Computed values

At the HSE06 hybrid DFT level, trigonal CaAgCuF6 (calcium silver copper fluoride) [No. 163] shows a theoretical E_g^dir of 1.37 eV.
According to r2SCAN meta-GGA, rhombohedral BiMgRh2O6 (bismuth magnesium rhodium oxide) [No. 146] has a Mg quadrupolar coupling constant C_Q (absolute value) of 4.39 MHz and a highest NQR transition frequency for Mg of 1.32 MHz.
According to DFT (PBEsol), trigonal CV2 [No. 164] (+3% [0001] uniaxial strain) has a lowest optical-branch frequency at the BZ center (negative for an imaginary mode) of 224.3 1/cm.
At the r2SCAN+rVV10 level, triclinic C18H24Cl2N4O2 [No. 2] shows an electron band mass of 5.10 m_e.
According to HSE06 hybrid DFT, tetragonal Ba-Cd-Al compound BaCdAl [No. 139] has a volume per atom of 32.1 Å3/atom.
According to r2SCAN meta-GGA, Y4Rh3Zn [Pmmm] has an Y 4d partial density of states at the Fermi level per eV per Y atom of 0.48, a Rh 4d partial density of states at the Fermi level per eV per Rh atom of 0.28 and a Zn 3d partial density of states at the Fermi level per eV per Zn atom of 0.014.
At the r2SCAN+rVV10 level, (H3O)CdCl2F [P-3m1] shows an incompressibility of 24 GPa.
At the r2SCAN meta-GGA level, Al3O3N [R-3m] shows a net spin moment of 0.00 Bohr magnetons per atom.
According to r2SCAN+rVV10, cubic thallium hexachlorostannate (Tl2SnCl6) [No. 225] has a theoretical E_g^dir of 2.84 eV and a theoretical E_g^SOC of 2.80 eV.
According to r2SCAN+U shifted to the HSE06 gap, triclinic Ba2Fe(HP2O7)(P2O7) [No. 1] has a RI (long-wavelength limit) of 1.69, a high-frequency dielectric constant of 2.87, an index of refraction at 589 nm of 1.72, a birefringence in the long-wavelength limit of 0.032, a birefringence Δn at 589 nm of 0.034 and a constringence of 43.
According to r2SCAN meta-GGA, orthorhombic Ba-Sr-In compound Ba2SrIn3 [No. 65] has an incompressibility of 27 GPa.
At the r2SCAN meta-GGA level, Rb2SeBr4 [I4/mmm] (-1% biaxial strain in the (110) plane) shows a lowest optical-branch frequency at the BZ center (negative for an imaginary mode) of 26.62 1/cm, an average electronic part of the relative permittivity of 3.221 and a mean long-wavelength refractive index of 1.795.